[DFT (r2SCAN)] FeAgZn in #129: energy above hull = 51 meV/atom, cohesive energy = 2.98 eV/atom, states at Fermi level = 0.43 per eV per atom, unenhanced Sommerfeld coefficient = 3.03 mJ/(mol K²), density = 8.88 g/cm³
[DFT (r2SCAN)] La₃Pd₄ in #63: energy above hull = 22 meV/atom, cohesive energy = 4.87 eV/atom, states at Fermi level = 0.64 per eV per atom, unenhanced Sommerfeld coefficient = 10.57 mJ/(mol K²), density = 8.40 g/cm³
[r²SCAN+rVV10] CsGa₂Bi₂ in #139: energy above hull = 0.0 meV/atom, cohesive energy = 2.66 eV/atom, states at Fermi level = 0.13 per eV per atom, unenhanced Sommerfeld coefficient = 1.55 mJ/(mol K²), density = 6.72 g/cm³, formation energy with spin-orbit coupling = -0.248 eV/atom
[DFT (r2SCAN)] Ti₂FeCoIr₂Al₂ in #115: energy above hull = 0.0 meV/atom, cohesive energy = 5.87 eV/atom, states at Fermi level = 0.15 per eV per atom, unenhanced Sommerfeld coefficient = 2.72 mJ/(mol K²), density = 10.13 g/cm³, formation energy with spin-orbit coupling = -0.839 eV/atom
[DFT (r2SCAN)] Cu₈AgAl₄ in #25: energy above hull = 104 meV/atom, cohesive energy = 3.83 eV/atom, states at Fermi level = 0.24 per eV per atom, unenhanced Sommerfeld coefficient = 7.3 mJ/(mol K²), density = 6.98 g/cm³
[DFT (r2SCAN)] ZrRuIn₅ in #123: energy above hull = 48 meV/atom, cohesive energy = 3.69 eV/atom, states at Fermi level = 0.39 per eV per atom, unenhanced Sommerfeld coefficient = 6.37 mJ/(mol K²), density = 8.41 g/cm³
[PBEsol+DMFT] Y₃RhAl₃Sn₂ in #189: electronic heat capacity coefficient γ = 5.931 mJ/(mol K²)
[PBEsol+DMFT] ScWCr in #74: electronic heat capacity coefficient γ = 11.181 mJ/(mol K²)
[DFT (r2SCAN)] Pd₆ZnBi in #123: energy above hull = 19 meV/atom, cohesive energy = 3.84 eV/atom, states at Fermi level = 0.73 per eV per atom, unenhanced Sommerfeld coefficient = 13.84 mJ/(mol K²), density = 11.95 g/cm³, formation energy with spin-orbit coupling = -0.265 eV/atom
[r²SCAN+U+rVV10] Mo₂O₅ in #59: vibrational entropy (50 K) = 6.3 J/(mol K), vibrational entropy (100 K) = 28.7 J/(mol K), vibrational entropy (200 K) = 81.9 J/(mol K), vibrational entropy (298 K) = 127.4 J/(mol K), vibrational entropy (600 K) = 228.9 J/(mol K), vibrational entropy (1000 K) = 312.2 J/(mol K)
[r²SCAN+rVV10] BaSr₄S₅ in #71: isochoric heat capacity (50 K) = 76 J/(mol K), isochoric heat capacity (100 K) = 166 J/(mol K), isochoric heat capacity (200 K) = 222 J/(mol K), isochoric heat capacity (298 K) = 237 J/(mol K), isochoric heat capacity (600 K) = 246 J/(mol K), isochoric heat capacity (1000 K) = 248 J/(mol K)
[PBEsol+DMFT] Zr₂IrCo in #166, shear strain of +1.5% between the [110] and [001] directions: electronic heat capacity coefficient γ = 17.552 mJ/(mol K²)
[r²SCAN, quasi-harmonic to first order, at constant pressure, with the electrons' part, if any] ZnSc2S4 in Fd-3m: heat capacity at constant pressure at 300 K by r2SCAN = 158.9 J/(mol K)
[DFT (r2SCAN)] MgPd₂Al in #123: energy above hull = 0.0 meV/atom, cohesive energy = 4.21 eV/atom, states at Fermi level = 0.35 per eV per atom, unenhanced Sommerfeld coefficient = 3.32 mJ/(mol K²), density = 7.31 g/cm³
[DFT (r2SCAN)] Ba₆Zn₂Al in #71: energy above hull = 50 meV/atom, cohesive energy = 2.19 eV/atom, states at Fermi level = 0.82 per eV per atom, unenhanced Sommerfeld coefficient = 17.46 mJ/(mol K²), density = 4.11 g/cm³
[PBEsol+DMFT] NaNiTiS₄ in #8, at p = 2.5 GPa: electronic heat capacity coefficient γ = 9.387 mJ/(mol K²)